{"compound": "Ga3Al5O12", "space_group": "Imma", "method": "DFT-HSE06", "unit cell volume [Å³]": 772.8, "number of atoms in the cell": 80, "volume per atom [Å³]": 9.660}
{"compound": "MgPtAsO6", "space_group": "P-31c", "method": "DFT-r2SCAN", "unit cell volume [Å³]": 188.8, "number of formula units Z": 2}
{"compound": "CrPt12", "space_group": "Im-3", "method": "DFT-PBEsol", "remark": "not the ground state", "unit cell volume (26 atoms) [Å³]": 394.2, "volume per atom [Å³]": 15.16}
{"compound": "Sc2ZrPd", "space_group": "P4/mmm", "method": "DFT-r2SCAN", "unit cell volume (Z = 1) [Å³]": 83.44}